First-principles data

optB88-vdW run on LiRhSbY in F-43m, cubic finished: cell volume (16 atoms) = 298.0 Å³, volume per atom = 18.63 Å³
DFT (PBE) run on BaCaRh4 in F-43m, cubic finished: cell volume V = 465.4 Å³, number of atoms in the cell = 24, volume per atom = 19.39 Å³
DFT (PBEsol) run on B3N6NaTh2 in C2/c, monoclinic finished: conventional cell volume = 575.5 Å³, number of formula units Z = 4
r²SCANh run on Bi2O3 in Pnma, orthorhombic finished: volume of the unit cell = 332.6 Å³, number of formula units Z = 4
DFT (PBEsol) run on CSnW3 in Pm-3m, cubic finished: volume of the conventional unit cell = 73.43 Å³, number of atoms in the cell = 5
r²SCAN+rVV10 run on O6P2Sr in P2_1, monoclinic finished: unit cell volume = 999.4 Å³, number of formula units Z = 8
DFT (PBEsol) run on Ge2Ni6Si in P-62m, hexagonal finished: cell volume V = 101.8 Å³, number of atoms in the cell = 9
PW91 run on Al2PSb in P-4m2, tetragonal finished: unit cell volume = 100.3 Å³, number of formula units Z = 1, volume per atom = 25.08 Å³